Calculated properties

* AlSiTe3 in #162, temperature: 300: Boltzmann equation in PET-MAD, on a structure that the potential relaxed and DFT didn't mean phonon thermal conductivity κph at room temperature from the Peierls-Boltzmann equation with a learned interatomic potential 4.49 W/(m K), κph at room temperature along the most thermally conductive direction, from the BTE using a machine learning potential (MLP) 6.29 W/(m K), lattice thermal conductivity along the least conductive direction at room temperature (BTE, machine-learned potential) 0.87 W/(m K), ratio of κL along the most conductive direction to that along the least conductive at room temperature (Boltzmann transport, ML interatomic potential) 7.22, directionally averaged lattice thermal conductivity κL of the isotopically pure crystal at room temperature from the phonon BTE with an ML potential 4.61 W/(m K), average phonon broadening relative to mode frequency at room temperature from the BTE with a machine-learning force field 2.06 %
* yttrium disilicate in #12, temperature: 300: Boltzmann equation in PET-MAD, on a structure that the potential relaxed and DFT didn't mean phonon thermal conductivity κph at room temperature from the Peierls-Boltzmann equation with a learned interatomic potential 8.57 W/(m K), κph at room temperature along the most thermally conductive direction, from the BTE using a machine learning potential (MLP) 11.15 W/(m K), lattice thermal conductivity along the least conductive direction at room temperature (BTE, machine-learned potential) 6.55 W/(m K), ratio of κL along the most conductive direction to that along the least conductive at room temperature (Boltzmann transport, ML interatomic potential) 1.70, directionally averaged lattice thermal conductivity κL of the isotopically pure crystal at room temperature from the phonon BTE with an ML potential 8.59 W/(m K), average phonon broadening relative to mode frequency at room temperature from the BTE with a machine-learning force field 1.74 %
* BeP2Sn in #122, temperature: 300, grain: 20: Boltzmann equation in PET-MAD, on a structure that the potential relaxed and DFT didn't mean phonon thermal conductivity κph at room temperature from the Peierls-Boltzmann equation with a learned interatomic potential 32.98 W/(m K), κph at room temperature along the most thermally conductive direction, from the BTE using a machine learning potential (MLP) 34.02 W/(m K), lattice thermal conductivity along the least conductive direction at room temperature (BTE, machine-learned potential) 30.89 W/(m K), ratio of κL along the most conductive direction to that along the least conductive at room temperature (Boltzmann transport, ML interatomic potential) 1.10, directionally averaged lattice thermal conductivity κL of the isotopically pure crystal at room temperature from the phonon BTE with an ML potential 38.31 W/(m K), average phonon broadening relative to mode frequency at room temperature from the BTE with a machine-learning force field 0.31 %
* Y2ScGa3O9 in P63cm, temperature: 300: Boltzmann equation in PET-MAD, on a structure that the potential relaxed and DFT didn't mean phonon thermal conductivity κph at room temperature from the Peierls-Boltzmann equation with a learned interatomic potential 10.56 W/(m K), κph at room temperature along the most thermally conductive direction, from the BTE using a machine learning potential (MLP) 13.85 W/(m K), lattice thermal conductivity along the least conductive direction at room temperature (BTE, machine-learned potential) 8.91 W/(m K), ratio of κL along the most conductive direction to that along the least conductive at room temperature (Boltzmann transport, ML interatomic potential) 1.55, directionally averaged lattice thermal conductivity κL of the isotopically pure crystal at room temperature from the phonon BTE with an ML potential 10.82 W/(m K), average phonon broadening relative to mode frequency at room temperature from the BTE with a machine-learning force field 2.21 %
* Al4AuCs3O8 in #2, temperature: 300: Boltzmann equation in PET-MAD, on a structure that the potential relaxed and DFT didn't mean phonon thermal conductivity κph at room temperature from the Peierls-Boltzmann equation with a learned interatomic potential 1.13 W/(m K), κph at room temperature along the most thermally conductive direction, from the BTE using a machine learning potential (MLP) 1.66 W/(m K), lattice thermal conductivity along the least conductive direction at room temperature (BTE, machine-learned potential) 0.35 W/(m K), ratio of κL along the most conductive direction to that along the least conductive at room temperature (Boltzmann transport, ML interatomic potential) 4.69, directionally averaged lattice thermal conductivity κL of the isotopically pure crystal at room temperature from the phonon BTE with an ML potential 1.13 W/(m K), average phonon broadening relative to mode frequency at room temperature from the BTE with a machine-learning force field 2.81 %
* TiTaIr2SiAs in P-4m2, temperature: 300: Boltzmann equation in PET-MAD, on a structure that the potential relaxed and DFT didn't mean phonon thermal conductivity κph at room temperature from the Peierls-Boltzmann equation with a learned interatomic potential 18.05 W/(m K), κph at room temperature along the most thermally conductive direction, from the BTE using a machine learning potential (MLP) 20.04 W/(m K), lattice thermal conductivity along the least conductive direction at room temperature (BTE, machine-learned potential) 14.08 W/(m K), ratio of κL along the most conductive direction to that along the least conductive at room temperature (Boltzmann transport, ML interatomic potential) 1.42, directionally averaged lattice thermal conductivity κL of the isotopically pure crystal at room temperature from the phonon BTE with an ML potential 18.23 W/(m K), average phonon broadening relative to mode frequency at room temperature from the BTE with a machine-learning force field 0.42 %
* RbBaBi in P-62m, temperature: 300: Boltzmann equation in PET-MAD, on a structure that the potential relaxed and DFT didn't mean phonon thermal conductivity κph at room temperature from the Peierls-Boltzmann equation with a learned interatomic potential 0.51 W/(m K), κph at room temperature along the most thermally conductive direction, from the BTE using a machine learning potential (MLP) 0.53 W/(m K), lattice thermal conductivity along the least conductive direction at room temperature (BTE, machine-learned potential) 0.49 W/(m K), ratio of κL along the most conductive direction to that along the least conductive at room temperature (Boltzmann transport, ML interatomic potential) 1.08, directionally averaged lattice thermal conductivity κL of the isotopically pure crystal at room temperature from the phonon BTE with an ML potential 0.51 W/(m K), average phonon broadening relative to mode frequency at room temperature from the BTE with a machine-learning force field 4.12 %
* ordered BeTe0.8Se0.2 in #160, temperature: 300: Boltzmann equation in PET-MAD, on a structure that the potential relaxed and DFT didn't mean phonon thermal conductivity κph at room temperature from the Peierls-Boltzmann equation with a learned interatomic potential 42.26 W/(m K), κph at room temperature along the most thermally conductive direction, from the BTE using a machine learning potential (MLP) 46.65 W/(m K), lattice thermal conductivity along the least conductive direction at room temperature (BTE, machine-learned potential) 33.48 W/(m K), ratio of κL along the most conductive direction to that along the least conductive at room temperature (Boltzmann transport, ML interatomic potential) 1.39, directionally averaged lattice thermal conductivity κL of the isotopically pure crystal at room temperature from the phonon BTE with an ML potential 57.67 W/(m K), average phonon broadening relative to mode frequency at room temperature from the BTE with a machine-learning force field 0.45 %
* HgInSbTe in R3m, temperature: 300: Boltzmann equation in PET-MAD, on a structure that the potential relaxed and DFT didn't mean phonon thermal conductivity κph at room temperature from the Peierls-Boltzmann equation with a learned interatomic potential 1.80 W/(m K), κph at room temperature along the most thermally conductive direction, from the BTE using a machine learning potential (MLP) 1.91 W/(m K), lattice thermal conductivity along the least conductive direction at room temperature (BTE, machine-learned potential) 1.58 W/(m K), ratio of κL along the most conductive direction to that along the least conductive at room temperature (Boltzmann transport, ML interatomic potential) 1.21, directionally averaged lattice thermal conductivity κL of the isotopically pure crystal at room temperature from the phonon BTE with an ML potential 1.81 W/(m K), average phonon broadening relative to mode frequency at room temperature from the BTE with a machine-learning force field 4.05 %
* AuSb3Si2 in #44, temperature: 300: Boltzmann equation in PET-MAD, on a structure that the potential relaxed and DFT didn't mean phonon thermal conductivity κph at room temperature from the Peierls-Boltzmann equation with a learned interatomic potential 2.39 W/(m K), κph at room temperature along the most thermally conductive direction, from the BTE using a machine learning potential (MLP) 2.76 W/(m K), lattice thermal conductivity along the least conductive direction at room temperature (BTE, machine-learned potential) 2.11 W/(m K), ratio of κL along the most conductive direction to that along the least conductive at room temperature (Boltzmann transport, ML interatomic potential) 1.31, directionally averaged lattice thermal conductivity κL of the isotopically pure crystal at room temperature from the phonon BTE with an ML potential 2.42 W/(m K), average phonon broadening relative to mode frequency at room temperature from the BTE with a machine-learning force field 2.25 %
* NiO7S2 in #14, temperature: 300: Boltzmann equation in PET-OMat, on a structure that the potential relaxed and DFT didn't mean phonon thermal conductivity κph at room temperature from the Peierls-Boltzmann equation with a learned interatomic potential 1.67 W/(m K), κph at room temperature along the most thermally conductive direction, from the BTE using a machine learning potential (MLP) 2.08 W/(m K), lattice thermal conductivity along the least conductive direction at room temperature (BTE, machine-learned potential) 1.43 W/(m K), ratio of κL along the most conductive direction to that along the least conductive at room temperature (Boltzmann transport, ML interatomic potential) 1.46, directionally averaged lattice thermal conductivity κL of the isotopically pure crystal at room temperature from the phonon BTE with an ML potential 1.68 W/(m K), average phonon broadening relative to mode frequency at room temperature from the BTE with a machine-learning force field 3.94 %
* β-niobium oxynitride, temperature: 300: Boltzmann equation in PET-MAD, on a structure that the potential relaxed and DFT didn't mean phonon thermal conductivity κph at room temperature from the Peierls-Boltzmann equation with a learned interatomic potential 18.74 W/(m K), κph at room temperature along the most thermally conductive direction, from the BTE using a machine learning potential (MLP) 19.91 W/(m K), lattice thermal conductivity along the least conductive direction at room temperature (BTE, machine-learned potential) 17.60 W/(m K), ratio of κL along the most conductive direction to that along the least conductive at room temperature (Boltzmann transport, ML interatomic potential) 1.13, directionally averaged lattice thermal conductivity κL of the isotopically pure crystal at room temperature from the phonon BTE with an ML potential 18.75 W/(m K), average phonon broadening relative to mode frequency at room temperature from the BTE with a machine-learning force field 1.06 %